Computed values

We ran r2SCAN+rVV10 on InSr2TeSe5 [Cmc21] and found that its calculated band gap is 0.00 eV.
We ran r2SCAN with HSE06 band edges on Sm on La's site in LaZnPO [P4/nmm] (in the growth that favours it most) and found that its formation energy with Fermi level in mid gap is 0.21 eV.
When PdY2Si3 [Imm2] is calculated with r²SCAN, the electrons per atom (filled shells, Y 4d) is 2.1, the band centre from the Fermi level (filled shells, Y 4d) is -2.48 eV, the electrons per atom (filled shells, Pd 4d) is 9.3, the band centre from the Fermi level (filled shells, Pd 4d) is -3.83 eV, the electrons per atom (filled shells, Si 3p) is 3.0 and the band centre from the Fermi level (filled shells, Si 3p) is -3.49 eV.
When RhBi2 [P-1] is calculated with r2SCAN+rVV10, the resistivity times mean free path along worst axis is 86.8 ×10⁻¹⁶ Ω m².
When BaSnO2 [Pmmn] is calculated with SevenNet-0 (machine-learned potential), the lowest optical phonon at the zone centre (negative if imaginary) is 33.38 cm⁻¹.
When Pd7ScBa2P3 [I-4m2] is calculated with r²SCAN, the mean interband ε2 from 800 to 2500 nm is 24.
We ran r2SCAN with HSE06 band edges on Ca_i in V2Ca2O7 [C2/m] and found that its zero phonon line (hole capture at charge +1) is 3.55 eV, its relaxation energy (hole capture at charge +1) is 1.28 eV, its emission peak if radiative (hole capture at charge +1) is 2.27 eV and its emission width at 300 K (hole capture at charge +1) is 0.75 eV.
We ran PBEsol on AlV2C [R3m] and found that its resistivity at 300 K is 16.2 μΩ cm. In experiments on AlV2C (211 MAX phase, P63/mmc), the resistivity is 25 μΩ cm (300 K).
We ran r2SCAN with HSE06 band edges on interstitial Zn in MgZn3S4 [P-43m] (remark: further charges may be stable) and found that its unpaired electrons (charge +2) is 0.00, its unpaired electrons (charge 0) is 0.00 and its unpaired electrons (charge -1) is 1.
When Cs2KPuCl6 [P21/c] is calculated with r2SCAN+rVV10, the energy above hull is 10 meV/atom, the cohesive energy is 3.84 eV/atom, the density is 3.64 g/cm³ and the formation energy with spin-orbit coupling is -2.425 eV/atom.
When the cubic Cu(110)/rhombohedral LaCuO2(01-12) interface is calculated with r2SCAN+rVV10, the shortest distance across is 1.98 Å and the interface dipole is 1.35 eV.
When the trigonal La2O3(0001)/tetragonal HgCdTe2(001) [zincblende (100)] interface is calculated with r2SCAN+rVV10, the work of separation is 0.34 J/m², the shortest distance across is 2.53 Å and the interface dipole is -0.34 eV.
We ran HSE06 on Al3GaP4 [P3m1] (temperature: 300, grain: 20) and found that its lattice thermal conductivity in its best direction at 300 K by the Boltzmann equation in HSE06 is 64.78 W/(m K), its mean lattice thermal conductivity with one isotope of each element at 300 K by the Boltzmann equation in HSE06 is 56.83 W/(m K), its share of the heat-carrying phonons' scattering that is by four-phonon collisions at 300 K by the Boltzmann equation in HSE06 is 7.1 %, its free path beyond which half of the heat is carried at 300 K by the Boltzmann equation in HSE06 is 300.0 nm, its lattice thermal conductivity along a at 300 K by the Boltzmann equation in HSE06 is 64.78 W/(m K) and its lattice thermal conductivity along b at 300 K by the Boltzmann equation in HSE06 is 64.78 W/(m K).
We ran PBEsol+DMFT on NiTeSe [Pmn21] and found that its calculated band gap is 0.00 eV.
We ran r2SCAN+U on NiPr2BaO5 [Immm] and found that its formation energy is -2.96 eV per atom.
When Cd3PCl3 [P-3m1] is calculated with r2SCAN+rVV10, the hole mass (in the ab plane) is 16 m_e.